Li2RbSb (Fm-3m) | r²SCAN | cell volume (Z = 4): 407.4 Å³